Computed values

According to hybrid DFT (HSE06), CoNOZn (space group P4/nmm) has a computed least direct gap of 2.41 eV.
According to GW (G0W0 from r2SCAN), AlBiCdTe (space group R3m) has a computed least direct gap of 0.79 eV, a quasiparticle weight at valence top of 0.74 and a quasiparticle weight at conduction bottom of 0.75.
According to hybrid DFT (HSE06), K₂O₁₂PdTe₃ (space group R3̄m) has a computed least direct gap of 3.07 eV, a computed band gap with spin-orbit coupling of 3.00 eV and a computed least direct gap with spin-orbit coupling of 3.07 eV.
According to hybrid DFT (HSE06), CdCuO₆PtTi (space group P222₁) has a computed least direct gap of 2.74 eV.
At the hybrid DFT (HSE06) level, AlCa₂O₆Ta (space group I4/m) shows a computed least direct gap of 5.65 eV, a computed band gap with spin-orbit coupling of 5.52 eV and a computed least direct gap with spin-orbit coupling of 5.56 eV.
At the hybrid DFT (HSE06) level, NdGaGe2O7 (space group P21/c) (remark: 4f levels left out) shows a computed least direct gap of 5.12 eV.
According to hybrid DFT (HSE06), CrLi₄O₆Re (space group C2) has a computed least direct gap of 1.78 eV.
At the HSEsol level, orthorhombic BF₄Na shows a computed least direct gap of 10.65 eV.